First-principles data

Calculations on the Sr-Ta-Pt compound SrTaPt (P4/nmm, tetragonal) with WC yield a unit-cell volume (Z = 2) of 150.3 Å³.
Calculations on the Mn-Ni-Ga compound MnNi4Ga (Cmcm, orthorhombic) with r²SCAN yield a unit-cell volume (Z = 4) of 272.9 Å³.
With r²SCAN, we obtain for Sc4ZrGa5 (P4/mmm) a unit-cell volume (Z = 1) of 185.8 Å³.
Calculations on the Ti-Nb compound Ti3Nb2 (I4/mmm, tetragonal) with optB86b-vdW yield a unit-cell volume (10 atoms) of 170.6 Å³ and a volume per atom of 17.06 Å³.
Calculations on Ca2VO4 (Cmce) with r²SCAN+U yield a unit-cell volume of 332.1 Å³, a number of atoms in the cell of 28 and a volume per atom of 11.86 Å³.
With LDA, we obtain for BiSbN2F2 (C2/c, monoclinic) a unit-cell volume of 346.0 Å³ and a number of formula units Z of 4.
With PBE+D3(BJ), we obtain for the barium sulfide BaS2 (I4/mmm, tetragonal) a unit-cell volume of 165.5 Å³ and a number of atoms in the cell of 6.
Calculations on the magnesium protactinium fluoride MgPaF6 (I4/m, tetragonal) with r²SCAN yield a unit-cell volume of 285.8 Å³ and a number of formula units Z of 2.
With r²SCAN+rVV10, we obtain for Y2O2(O2) (C2/m) a unit-cell volume (Z = 2) of 152.8 Å³.
With r²SCAN, we obtain for beta-Ga2O3 (C2/m) a unit-cell volume (Z = 4) of 211.9 Å³ and a volume per atom of 10.59 Å³.
Calculations on the Os-Ir compound OsIr3 (Cmmm, orthorhombic) with r²SCAN+SOC yield a unit-cell volume of 113.3 Å³, a number of formula units Z of 2 and a volume per atom of 14.16 Å³.
Calculations on Pu4AsBr5 (C2/m, monoclinic) with r²SCAN+rVV10 yield a unit-cell volume (20 atoms) of 606.4 Å³.
Calculations on Ba2WS5 (I4/mcm) with r²SCAN yield a unit-cell volume of 786.2 Å³ and a number of atoms in the cell of 32.
Calculations on Zn2BeSe2Te (P3m1, trigonal) with r²SCAN+D3(BJ) yield a unit-cell volume (Z = 1) of 133.7 Å³.
With r²SCAN+rVV10, we obtain for Ga2Te2S (Imm2, orthorhombic) a unit-cell volume of 283.1 Å³ and a number of formula units Z of 2.
Calculations on trigonal Te (P3121, trigonal) with PBE+SOC yield a unit-cell volume (3 atoms) of 106.0 Å³ and a volume per atom of 35.32 Å³.
Calculations on the magnesium tin oxide MgSn3O4 (P4mm, tetragonal) with optB88-vdW yield a unit-cell volume of 146.1 Å³, a number of formula units Z of 1 and a volume per atom of 18.26 Å³.
Calculations on Ga2PAs (P3m1, trigonal) with vdW-DF2 yield a unit-cell volume of 97.97 Å³ and a number of formula units Z of 1.
Calculations on CeVO4 (I41/amd) with HSE06 yield a unit-cell volume of 354.5 Å³, a number of formula units Z of 4 and a volume per atom of 14.77 Å³.
Calculations on Ru2YAsP (Fmm2, orthorhombic) with MACE-MPA-0 (machine-learned potential) yield a unit-cell volume (Z = 4) of 337.2 Å³ and a volume per atom of 16.86 Å³.
With r²SCAN, we obtain for RbFeC3N3 (R3m, rhombohedral) a unit-cell volume (hexagonal axes, 24 atoms) of 369.8 Å³.
With PBE, we obtain for the rubidium potassium telluride RbKTe (P4/nmm, tetragonal) a unit-cell volume of 273.7 Å³ and a number of atoms in the cell of 6.
With PBE, we obtain for NbSiC2 (P63mc, hexagonal) a unit-cell volume (Z = 2) of 99.48 Å³.
With PBE, we obtain for the Ti-W compound TiW (P21/m, monoclinic) a unit-cell volume of 65.07 Å³ and a number of formula units Z of 2.